First-principles data

crystal; space group; method; maximum phonon frequency [cm⁻¹]; ⟨ω_ph⟩ [cm⁻¹]; Debye temp. (from avg. phonon frequency) [K]; maximum phonon gap [cm⁻¹]; zero-point energy [meV/atom]; specific heat at constant volume at 298 K [J/g·K]
hexagonal Zr5AlSb3; P63/mcm, no. 193; r2SCAN; 352; 168; 322; 31; 31.2; 0.249